r2SCAN meta-GGA run on orthorhombic zirconium telluride (Zr9Te8) (Imm2, no. 44) finished: bulk modulus = 98 GPa
r2SCAN with HSE06 band edges run on monoclinic KBOF2 (P2_1/c, no. 14), S incorporated on the F sublattice, 4e (0.09, 0.72, 0.37) finished: transition level below conduction band (+3/+2) = 7.97 eV, transition level above valence band (+2/+1) = 1.32 eV, transition level below conduction band (+2/+1) = 6.79 eV, transition level above valence band (+1/0) = 2.41 eV, transition level below conduction band (+1/0) = 5.70 eV
r2SCAN meta-GGA run on tetragonal cerium palladium copper germanide (CePdCuGe2) (I-4m2, no. 119) finished: field gradient Vzz (Pd) = -0.35 ×10²¹ V/m², field gradient's asymmetry (Pd) = 0.34, quadrupole coupling size (Pd) = 5.58 MHz, highest NQR line (Pd) = 1.64 MHz, field gradient Vzz (Cu) = 0.04 ×10²¹ V/m², field gradient's asymmetry (Cu) = 0.06
PET-OMat-S (machine-learned potential) run on Ti2Pd2Cu2InAl (P-4m2) finished: lowest optical phonon at the zone centre (negative if imaginary) = 40.53 cm⁻¹
the study of a defect (r2SCAN+rVV10, against HSE06's band edges) run on orthorhombic lead sulfide (PbS) (Cmcm, no. 63), interstitial Na atom finished: defect's formation energy in mid-gap, under the growth that favours it = 0.95 eV, interstitial's formation energy in mid-gap, from its element = -0.31 eV
r2SCAN meta-GGA run on orthorhombic KBePO4 (Pna2_1, no. 33), at T = 300 K finished: lattice thermal conductivity (a) = 0.91 W/(m K)
MACE-MPA-0 (machine-learned potential) run on tetragonal intermetallic TaNb3Ru4 (I4/mmm, no. 139) (remark: doubtful: the cell and its end members may not have kept one structure) finished: energy of mixing from TaRu and NbRu in the P4/mmm structure = -1.893 meV/atom
HSE06 + spin-orbit coupling run on rhombohedral magnesium gallium sulfide (Mg3Ga2S6) (R3, no. 146), n-type conduction finished: Seebeck coefficient at 600 K (doping 1e+18 per cm³) = -449 μV/K, Seebeck coefficient at 600 K (doping 1e+19 per cm³) = -256 μV/K, Seebeck coefficient at 600 K (doping 1e+20 per cm³) = -97 μV/K
r2SCAN meta-GGA run on monoclinic intermetallic V4W3Mo4 (C2/m, no. 12) finished: shear modulus = 98 GPa, Young's modulus = 261 GPa
r2SCAN meta-GGA run on monoclinic lanthanum tantalum oxide (LaTaO4) (C2/c, no. 15), at T = 600 K finished: lattice thermal conductivity within one 100 nm grain (a) = 2.1 W/(m K), lattice thermal conductivity within one 100 nm grain (b) = 1.6 W/(m K), lattice thermal conductivity within one 100 nm grain (c) = 2.2 W/(m K)
r2SCAN meta-GGA run on monoclinic barium copper oxide (Ba4CuO4) (Cm, no. 8) finished: density = 5.80 g/cm³, energy above competing phases = 157 meV/atom, cohesive energy = 4.90 eV/atom
r2SCAN meta-GGA run on tetragonal intermetallic Sr3Ca12Y (P4/mmm, no. 123) finished: volume = 44.7 Å³ per atom
r2SCAN meta-GGA run on BaAgGa6 (P4/mmm) (remark: metallic, and in good metals electrons carry most of the heat) finished: electronic thermal conductivity by Wiedemann Franz at 300 K = 28 W/(m K), bulk over shear modulus = 1.99, longitudinal sound speed = 3.90 km/s, transverse sound speed = 2.14 km/s, mean sound speed = 2.38 km/s, Debye temperature = 257 K, minimum lattice thermal conductivity = 0.60 W/(m K)
PET-OMat-S (machine-learned potential) run on tetragonal intermetallic Ir8Cu (I4/mmm, no. 139) finished: volume = 14.3 Å³ per atom
r2SCAN+D3(BJ) run on hexagonal intermetallic IrCu3 (P6_3/mmc, no. 194) finished: formation energy = 0.15 eV per atom
r2SCAN meta-GGA run on tetragonal yttrium palladium copper antimonide (Y2Pd4CuSb3) (P-4m2, no. 115) finished: permittivity at 633 nm (ε1) = -0.29, permittivity at 633 nm (ε2) = 10